C12H15ClN2OS (P-1) was studied in r2SCAN with spin–orbit coupling, where its r²SCAN bandgap including SOC equals 4.11 eV.
Within r2SCAN+rVV10, Y8Ge3CTe4 (R-3m) is found to have a reflectivity (450 nm) of 34 %, a reflectivity (550 nm) of 34 %, a reflectivity (633 nm) of 38 % and a reflectivity (650 nm) of 38 %.
Within r²SCAN, SmNiSb2 (P4/nmm) is found to have an average Bader volume of Sm of 19.2 Å3, an average Bader volume of Ni of 14.4 Å3 and an average Bader volume of Sb of 29.1 Å3.
ZrW2O8 (P-3m1) was studied in PET-OMat-S+D3(BJ) (machine-learned potential) (remark: doubtful: the cell is unstable against strain in DFT), where its elastic stiffness constant C44 equals 7.96 GPa and its Poisson's ratio (Voigt–Reuss–Hill average) equals 0.407.
Within r2SCAN+U+rVV10, K2MnGeCl6 (P-1) is found to have a hole eff. mass (26° from [011]) of 0.86 m_e, a hole effective mass mh* at 3° from [010] of 1.5 m_e and a mh* (2° from a*) of 5.7 m_e.
Within r²SCAN, SrIr3Cu2 (P6/mmm) is found to have a real dielectric function ε1(633 nm) of -8.6 and an imaginary dielectric function ε2(633 nm) of 24.
A random alloy of Gd1.5La0.5CuO4 (I4/mmm) was studied in r²SCAN, where its alloy mixing energy E_mix equals 4.6 meV per atom, its Ω (regular solution model) equals 0.086 eV per shared site, its total spin moment per atom equals 0.00 μB per atom, its mass per unit volume equals 7.75 g cm⁻³ and its V/V_Vegard − 1 equals 0.8 %.
Within r2SCAN with HSE06 band edges, a Cu interstitial (Cu(i)) in monoclinic WO3 (P21/c) (remark: further charges may be stable) is found to have a charge-state transition level (3+/2+) referenced to the VBM of 0.82 eV, a charge-state transition level (3+/2+) under the CBM of 2.08 eV, a charge-state transition level (2+/1+) referenced to the VBM of 2.37 eV, a charge-state transition level (1+/0) referenced to the VBM of 2.90 eV and a charge-state transition level (1+/0) under the CBM of 0.00 eV.
Na3P (Pmmn) was studied in LAK, where its mass per unit volume equals 2.04 g cm⁻³. Measurements on Na3P (P63/mmc) find a density of 1.74 g/cm³.
Within r2SCAN with HSE06 band edges, an Y vacancy defect (Vac(Y)) in La3YO6 (R-3) (site 3a at 0 0 0) (remark: further charges may be stable) is found to have a zero-phonon line for electron capture in charge state 0 of 3.77 eV, a Franck–Condon shift for electron capture at charge 0 of 1.23 eV, a mean phonon energy ħω for electron capture at q = 0 of 78 meV, a classical NMP barrier (e⁻ capture, initial charge state 0) of 1.30 eV, an emission peak energy for radiative electron capture in charge state 0 of 2.54 eV and an emission linewidth at 300 K for electron capture by the 0 charge state of 0.77 eV.
Within r²SCAN, CaLaIrCu (Amm2) is found to have a bare conduction-electron plasma energy Ep of 3.67 eV, a minimum principal-axis bare plasma energy ħω_p,min of 3.47 eV, a ħω of the lowest plasmon of 10.57 eV, a percentage of solar radiation absorbed by an opaque slab of 46 %, a daylight transmission at 10 nm thickness of 25 % and a spectral width of the indefinite-permittivity range of 0.00 eV.
Within r²SCAN, Zr4N3 (Cmmm) is found to have a density of states within about 0.2 eV of the Fermi energy of 0.374 states/eV per atom.
Cl on O's site in Ba4O3 (P-43m) (in the growth that favours it most) was studied in r2SCAN+rVV10 with HSE06 band edges, where its formation energy E_f of the defect with charge -3 for a Fermi level at the top of the valence band equals 2.71 eV.
Ca2Pb (Pnma) was studied in r2SCAN shifted to the HSE06 gap with spin–orbit coupling, where its theoretical optical absorption onset relative to Eg equals 0.61 eV, its E_onset (direct absorption, α = 10/μm) equals 1.24 eV, its absorption coefficient at 589 nm from direct transitions equals 68 per μm and its ideal solar cell efficiency for a 0.5 μm thick absorber with direct absorption only equals 1.9 %.
Within r2SCAN+DMFT at 600 K, NiPtO2 (R-3m) (remark: with mostly assumed scattering) is found to have a paramagnetic DMFT electronic thermal conductivity at 600 K of 66.7 W/mK.
Sr3Sn2 (P4/mbm) was studied in r²SCAN, where its saturation magnetisation μ_0M_s equals 0.036 T and its spin polarization at EF equals 68 %.